Computed values

- GeTe (F-43m): HSEsol net moment m per formula unit 0.00 μB
- triclinic LaCoNi3B4 (lanthanum cobalt nickel boride) (P-1): DFT-PBE magnetic moment per formula unit 0.00 μB
- orthorhombic CuReO4 (copper rhenium oxide) (Cmcm): r2SCAN+U total spin moment 0.00 μB/formula unit
- orthorhombic Mn4Pb4PAs3 (Pmm2): DFT (r2SCAN) magnetic moment 0.05 μB per formula unit